Simulation summary

According to DFT-r2SCAN, TiPd₂Zn in Fm-3m has a compression modulus of 169 GPa.
According to DFT-PBEsol, Sc₂O in C2/c has a compression modulus of 113 GPa.
At the DFT-r2SCAN level, La₂Rh₆B in Fm-3m shows a compression modulus of 164 GPa.
At the DFT-PBEsol level, HfZrMoN₃ in P-6m2 shows a compression modulus of 292 GPa.
According to r2SCAN+rVV10, SnGeSe₃ in P-31m has a compression modulus of 31 GPa.
At the r2SCAN+rVV10 level, C₁₀H₆BrN₃S in P-1 shows a compression modulus of 11 GPa.
At the r2SCAN+rVV10 level, CsLaTe2 in R-3m shows a compression modulus of 28 GPa.
At the DFT-r2SCAN level, rhombohedral GdOF shows a compression modulus of 140 GPa.
At the DFT-r2SCAN level, FeCoSi₂ in P2₁ shows a compression modulus of 234 GPa.
At the DFT-r2SCAN level, Lu₄ZrAg₅ in P4/mmm shows a compression modulus of 86 GPa.
According to DFT-r2SCAN, TiAs₂ in Pnnm has a compression modulus of 113 GPa.
According to DFT-r2SCAN, Pd3Cu5Au3 in Cm has a compression modulus of 166 GPa.